Computed values

- Zr2Ni17 (R-3m): DFT-r2SCAN Js 0.38 T, spin polarisation at the Fermi level -63 %
- Cs2KNpCl6 (R-3m): r2SCAN+rVV10 Js 0.13 T
- Sr3Co2O5Br2 (Ccce): r2SCAN+U+rVV10 Js 0.00 T, energy by which FM order is favored over the best competing order -276 meV per magnetic atom
- Ti4VIn3 (P4/mmm): DFT-r2SCAN Js 0.019 T, spin polarisation at the Fermi level 17 %
- FrCrF6 (C2/m): r2SCAN+U Js 0.079 T
- Sc3PdSi2 (Pnma): DFT-r2SCAN Js 0.047 T, spin polarisation at the Fermi level -31 %
- ordered CsCeTe0.5S1.5 (P3m1): r2SCAN+rVV10 Js 0.086 T
- YPuO4 (P4/mmm): r2SCAN+U Js 0.47 T
- Pd4Pt (R-3m): DFT-r2SCAN Js 0.32 T, spin polarisation at the Fermi level -59 %
- Eu2(CN2)Cl2 (C2/m): DFT-r2SCAN Js 1.14 T
- Zr5Cu3 (P4/mmm): DFT-r2SCAN Js 0.061 T, spin polarisation at the Fermi level -20 %
- Li2Ti2(PO4)3 (Pbcn): r2SCAN+U Js 0.052 T
- UTcC2 (Pnma): DFT-r2SCAN Js 0.26 T, spin polarisation at the Fermi level 62 %
- TiIn2 (P4/mmm): DFT-r2SCAN Js 0.22 T, spin polarisation at the Fermi level -6 %
- Fe3Ni2Pt2 (C2/m): DFT-r2SCAN Js 1.48 T, spin polarisation at the Fermi level -55 %
- MoFeRh2 (I4/mmm): DFT-r2SCAN Js 0.58 T, spin polarisation at the Fermi level -31 %